| formula | symmetry | method | result |
|---|---|---|---|
| Au6ZnAl | P-6m2 | r²SCAN | resistivity times mean free path along worst axis 12.5 ×10⁻¹⁶ Ω m² |
| CuAu-type InGaAs2 | - | r²SCAN | density 5.436 g/cm³; mean distance to the nearest neighbour 2.518 Å; lattice constant a 4.155 Å; lattice constant c 5.918 Å; shortest distance from Ga to another atom 2.484 Å |
| CsRbGeF6 | P312 | r²SCAN | calculated band gap 6.75 eV |
| SrMn2F6 | P-31m | r²SCAN+U | isochoric specific heat at 298 K 0.641 J/(g K) |
| IrPdPt6 | P4/mmm | r²SCAN | volume 15.1 Å³/atom |
| HgAs2 | P-3m1 | r²SCAN's bands fitted to HSE06's (with spin-orbit coupling) | band gap of the bands used, in HSE06 with spin-orbit coupling 0.90 eV |
| RbSrVS4 | P2_1/m | r²SCAN+rVV10 | mean electron effective mass 1.90 m_e |
| Sn4Ge10SiC | P1 | GGA-PBEsol | volume 23.7 Å³/atom |